compound; space group; case; method; remark; result
Ag2GaZn4; C2/m; -; DFT (r2SCAN); -; g(EF) 0.23 per eV per atom
C2GeHf4Zn; P-6m2; -; DFT (r2SCAN); -; "number of 5d electrons per hafnium atom in filled states 3.0; normalized first moment of the occupied Hf 5d projected density of states about EF -2.90 eV; number of 3d electrons per zinc atom in filled states 9.9; normalized first moment of the occupied Zn 3d projected density of states about EF -6.86 eV; number of 4s electrons per germanium atom in filled states 1.4; normalized first moment of the occupied Ge 4s projected density of states about EF -8.79 eV"
MoNi14V; Imm2; -; DFT (PBEsol); -; heat of formation -0.1 eV atom⁻¹
Ga2O9P2Rb2; P-1; -; DFT (r2SCAN); -; "main component Vzz of the EFG tensor at Rb 3.96 ×10²¹ V/m²; EFG asymmetry parameter η at the Rb site 0.61; magnitude of the Rb quadrupole coupling constant 12.8 MHz; highest Rb NQR frequency 6.78 MHz; main component Vzz of the EFG tensor at Ga -5.82 ×10²¹ V/m²; EFG asymmetry parameter η at the Ga site 0.29"
cubic PrHg(110) on a cubic Ag2MoO4(110) substrate; -; -; r²SCAN+rVV10 with HSE06 band edges; "this method failed a lab check: a barrier's change between two metals on one substrate; 4f levels left out"; "Schottky barrier height for electrons 1.10 eV; Schottky barrier height for holes 2.39 eV"
GePtSe; Pca2_1; -; hybrid DFT (HSE06); -; "lattice thermal conductivity κa at 300 K (Boltzmann transport, HSE06 hybrid functional) 18.69 W/m·K; κL along b at 300 K (BTE, HSE06) 15.39 W/m·K; HSE06 κph(300 K) along the crystallographic c axis from the Peierls–Boltzmann equation 20.27 W/m·K; Λ at κ_cum/κL = 0.5 (HSE06 phonon BTE, 300 K) 140.4 nm; κL,avg (300 K, isotopically pure, BTE, HSE06) 18.71 W/m·K; relative contribution of four-phonon processes to the scattering of heat-carrying modes at 300 K, from the Boltzmann transport equation with HSE06 1.9 %"
R-Nb2O5; C2/m; interstitial hydrogen atom (H_{i}); r²SCAN with HSE06 band edges; further charges may be stable; "(-/+) transition level above the valence band 3.54 eV; (-/+) transition level below the conduction band 0.19 eV"
Ag3O8PtRh3; C2/m; -; DFT (r2SCAN); -; "energy above the ground-state hull 49 meV per atom; cohesive energy per atom 4.21 eV atom⁻¹; density ρ 7.78 g/cc; formation energy with SOC -0.662 eV atom⁻¹"
Au2Pd2Pt; C2/m; -; DFT (r2SCAN); -; "mean Pd Bader volume 14.9 Å3; mean Pt Bader volume 17.2 Å3; mean Au Bader volume 16.9 Å3"
CuIr4; I4/m; -; DFT (PBEsol); -; cell volume per atom 14 Å³ per atom
AuCr2Pd9; P4/mmm; -; r²SCAN+SOC; -; "magnetocrystalline anisotropy K -0.50 MJ/m³; magnetic anisotropy energy (MAE) -0.28 meV per magnetic atom"
C4H2ClF6N3O; P-1; -; r²SCAN+rVV10; -; electron effective mass m* 5.00 mₑ
Mg2Ni3Sc3; P6_3/mcm; -; HSEsol; -; DOS within ~0.4 eV of EF 0.610 states/eV per atom
Fe3H22Mg4Yb4; P-43m; -; DFT (r2SCAN); -; "number of 1s electrons per hydrogen atom in filled states 1.2; normalized first moment of the occupied H 1s projected density of states about EF -5.84 eV"
Te-I; -; substitutional oxygen impurity (O_{Te}); r²SCAN+rVV10 with HSE06 band edges; -; "(2-/0) transition level above the valence band 0.41 eV; (2-/0) transition level below the conduction band 0.20 eV"
C22H27Cl2NSn; C2; -; r²SCAN+rVV10; -; energy separation between the two highest valence bands 0.00 eV
Sr2Cd17; R-3m; -; DFT (r2SCAN); -; "ωp,mid/ωp,max (principal values) 0.96; flat-surface solar absorptance 23 %; visible light transmission (VLT) at 10 nm film thickness 19 %; localised surface plasmon Q factor (−ε1/ε2) for 633 nm light 0.98; reflectivity R(λ = 633 nm) 77 %; reflectance difference between polarizations at 633 nm 1 points"
Bi2O8PuY; C2/m; -; DFT (r2SCAN); -; electron effective mass m* 36.00 mₑ
Ni2P2YZr; P6_3/mmc; -; DFT (r2SCAN); -; "imaginary part of the interband dielectric function at 0.5 eV 4.3; imaginary part of the interband dielectric function at 0.75 eV 21; imaginary part of the interband dielectric function at 1 eV 27; imaginary part of the interband dielectric function at 1.25 eV 19; imaginary part of the interband dielectric function at 1.5 eV 12; imaginary part of the interband dielectric function at 2 eV 13"
spinel MgS4Yb2; -; (110) face, YbMgS2 termination above YbS2; DFT (r2SCAN); -; work function 5.8 eV
C2Nb4SnZn; P-6m2; -; DFT (PBEsol); -; DOS within ~0.2 eV of EF 0.497 states/eV per atom
Ag2MgMn2O6; R-3; -; r²SCAN+U; -; net magnetization 0.55 T
Sr2AgRuO6; R3; -; DFT (r2SCAN); -; "energy above the ground-state hull 71 meV per atom; cohesive energy per atom 4.71 eV atom⁻¹; density ρ 6.03 g/cc"
Au2SbSr2; P4/mbm; -; PET-MAD-S 1.6 (machine-learned potential); -; "shear modulus (VRH average) 15.64 GPa; VRH Young's modulus 42.19 GPa; C11 62.35 GPa; C12 40.34 GPa; C13 39.42 GPa; C33 55.61 GPa"
GeN2Ti4; Cmcm; -; DFT (r2SCAN); -; "modulus of rigidity 115 GPa; elastic modulus 289 GPa"
BaCu2P2; P4/nmm; -; hybrid DFT (HSE06); -; bulk elastic modulus 79 GPa
Co4Na10O9; P-1; -; hybrid DFT (HSE06); -; calculated smallest direct gap 3.12 eV
AlCu10Pt; P-62m; -; DFT (r2SCAN); -; cell volume per atom 12 Å³ per atom
Ac3WO7; Cmcm; -; r²SCAN+U; -; magnitude of the spin contribution to the tungsten magnetic moment in the presence of SOC 0.44 Bohr magnetons
PtTa; Pm-3m; -; SCAN; -; "DOS within ~0.2 eV of EF 1.234 states/eV per atom; Fermi velocity averaged over the Fermi surface 5.023 10⁵ m/s"
Cl6CuMnTl2; C2/m; parallel spins; hybrid DFT (HSE06); -; maximum site-projected spin moment 4.216 Bohr magnetons
Ge2N2O; Imm2; -; DFT (r2SCAN); -; "electron effective mass along a 0.28 mₑ; electron mass parallel to the c-axis 0.38 mₑ; electron effective mass along b 0.38 mₑ"